Calculated properties

## Rh2Sb (Pnma)
PBEsol + SOC results
T_c using a Morel–Anderson pseudopotential μ* of 0.10: 0.21 K
T_c using a Morel–Anderson pseudopotential μ* of 0.16: 0.00 K

## InRuSc2 (P4/mmm)
r²SCAN results
T_c using a Morel–Anderson pseudopotential μ* of 0.10: 0.00 K
T_c using a Morel–Anderson pseudopotential μ* of 0.16: 0.00 K

## ScTe2 (Immm)
r²SCAN results
T_c using a Morel–Anderson pseudopotential μ* of 0.10: 0.88 K
T_c using a Morel–Anderson pseudopotential μ* of 0.16: 0.19 K

## Al3C4Y5 (P4/mbm)
r²SCAN results
T_c using a Morel–Anderson pseudopotential μ* of 0.10: 1.9 K
T_c using a Morel–Anderson pseudopotential μ* of 0.16: 0.37 K

## MoSi2-type CuHf2 (I4/mmm)
r²SCAN results
T_c using a Morel–Anderson pseudopotential μ* of 0.10: 0.00 K
T_c using a Morel–Anderson pseudopotential μ* of 0.16: 0.00 K

## AgAuZn2 (Fm-3m)
r²SCAN results
T_c using a Morel–Anderson pseudopotential μ* of 0.10: 0.63 K
T_c using a Morel–Anderson pseudopotential μ* of 0.16: 0.14 K

## Ni2HfGa (Fm-3m)
r²SCAN results
T_c using a Morel–Anderson pseudopotential μ* of 0.10: 5.9 K
T_c using a Morel–Anderson pseudopotential μ* of 0.16: 3.8 K

## LaPtGa6 (P4/mmm)
PBEsol + SOC results
T_c using a Morel–Anderson pseudopotential μ* of 0.10: 0.79 K
T_c using a Morel–Anderson pseudopotential μ* of 0.16: 0.16 K

## CuInLa (P-62m)
r²SCAN results
T_c using a Morel–Anderson pseudopotential μ* of 0.10: 0.26 K
T_c using a Morel–Anderson pseudopotential μ* of 0.16: 0.00 K

## tungsten
r²SCAN results
T_c using a Morel–Anderson pseudopotential μ* of 0.10: 0.00 K
T_c using a Morel–Anderson pseudopotential μ* of 0.16: 0.00 K

## YZn3 (Pnma)
r²SCAN results
T_c using a Morel–Anderson pseudopotential μ* of 0.10: 0.71 K
T_c using a Morel–Anderson pseudopotential μ* of 0.16: 0.12 K

## full-Heusler HfNi2Sn (Fm-3m)
r²SCAN results
T_c using a Morel–Anderson pseudopotential μ* of 0.10: 1.6 K
T_c using a Morel–Anderson pseudopotential μ* of 0.16: 0.53 K

## Ge2Mo3SiTi3 (P-62m)
r²SCAN results
T_c using a Morel–Anderson pseudopotential μ* of 0.10: 18 K
T_c using a Morel–Anderson pseudopotential μ* of 0.16: 13 K

## RhSi3Y2 (P63/mmc)
r²SCAN results
T_c using a Morel–Anderson pseudopotential μ* of 0.10: 0.00 K
T_c using a Morel–Anderson pseudopotential μ* of 0.16: 0.00 K

## BaPd2Si2 (Cmcm)
r²SCAN results
T_c using a Morel–Anderson pseudopotential μ* of 0.10: 0.00 K
T_c using a Morel–Anderson pseudopotential μ* of 0.16: 0.00 K

## AuCaSn (Imm2)
r²SCAN results
T_c using a Morel–Anderson pseudopotential μ* of 0.10: 0.64 K
T_c using a Morel–Anderson pseudopotential μ* of 0.16: 0.12 K